r²SCAN run on monoclinic Ba2RhAg (P2_1/m) finished: average interband dielectric loss factor ε″ over the 800–2500 nm band = 24
r²SCAN run on orthorhombic Ag4Au3 (Immm) finished: average interband dielectric loss factor ε″ over the 800–2500 nm band = 18
r²SCAN run on orthorhombic BaCaGe3 (Cmcm) finished: average interband dielectric loss factor ε″ over the 800–2500 nm band = 14
r²SCAN run on hexagonal Mg3RuPd2In3 (P-62m) finished: average interband dielectric loss factor ε″ over the 800–2500 nm band = 51
r²SCAN run on orthorhombic Sc4PtGeO (Cmcm) finished: average interband dielectric loss factor ε″ over the 800–2500 nm band = 27
r²SCAN run on DyRuB2 (Pnma) finished: average interband dielectric loss factor ε″ over the 800–2500 nm band = 23
r²SCAN run on orthorhombic Sc4SnCBi (Cmcm) finished: average interband dielectric loss factor ε″ over the 800–2500 nm band = 17
r²SCAN run on tetragonal ordered Zr2Sn0.5Si0.5 (P4/mcc) finished: average interband dielectric loss factor ε″ over the 800–2500 nm band = 33
r²SCAN run on tetragonal Li2PtP2 (P4/mbm) finished: average interband dielectric loss factor ε″ over the 800–2500 nm band = 4.0
r²SCAN run on Pd4Cu2Zn3 (P-3m1) finished: average interband dielectric loss factor ε″ over the 800–2500 nm band = 30
r²SCAN run on hexagonal Ba5Ga5Pb (P-6m2) finished: average interband dielectric loss factor ε″ over the 800–2500 nm band = 21
r²SCAN run on hexagonal HfNiP (P-6m2) finished: average interband dielectric loss factor ε″ over the 800–2500 nm band = 9.9
r²SCAN run on monoclinic Ti5VC6 (C2/m) finished: average interband dielectric loss factor ε″ over the 800–2500 nm band = 13
r²SCAN run on orthorhombic MoAl6 (Cmcm) finished: average interband dielectric loss factor ε″ over the 800–2500 nm band = 27
r²SCAN run on Y3PtZn3Si2 (P-62m) finished: average interband dielectric loss factor ε″ over the 800–2500 nm band = 25
r²SCAN run on hexagonal Zr3PtAu2Al3 (P-62m) finished: average interband dielectric loss factor ε″ over the 800–2500 nm band = 33
r²SCAN run on monoclinic Sc3ZrRu (C2/m) finished: average interband dielectric loss factor ε″ over the 800–2500 nm band = 38
r²SCAN run on hexagonal Cr2GaC (P6_3/mmc) finished: average interband dielectric loss factor ε″ over the 800–2500 nm band = 34
r²SCAN run on TaRhSi (Pnma) finished: average interband dielectric loss factor ε″ over the 800–2500 nm band = 32
r²SCAN run on orthorhombic ZrPt5Au2 (Fmmm) finished: average interband dielectric loss factor ε″ over the 800–2500 nm band = 49
r2SCAN+rVV10 run on Y4AuTe3 (Cmmm) finished: average interband dielectric loss factor ε″ over the 800–2500 nm band = 18
r²SCAN run on tetragonal BiO2 (P4_2/mnm) finished: average interband dielectric loss factor ε″ over the 800–2500 nm band = 1.3